1. SnPO₅H (space group P-1, triclinic): r2SCANh total spin moment per formula unit 0.00 μB
2. Li4HgSn3F18 (space group R-3): r2SCAN+rVV10 total spin moment 0.00 μB per formula unit
3. SnGa₂Mn₂ (space group P-3m1, trigonal): PBEsol (remark: another spin order may be lower) magnetic moment 4.29 μB per formula unit
4. PbRu₂Th₂ (space group P4/mbm, tetragonal): r²SCAN net magnetic moment 0.00 μB per formula unit
5. Ga₅Fe₁₀Si (space group Immm, orthorhombic): mBEEF (remark: another spin order may be lower) M_tot per f.u. 22.58 μB
6. C₈H₁₀Br₂MnN₄O₂ (space group C2/c, monoclinic): r2SCAN+rVV10 magnetic moment 0.00 μB/formula unit
7. Zn₂Co₂N (space group P4/mmm, tetragonal): PBEsol (remark: the magnetic order is undecided) magnetic moment 0.00 μB per formula unit
8. VCo2Ni (space group R-3m): PBEsol (remark: the magnetic order is undecided) total spin moment 0.6 μB per formula unit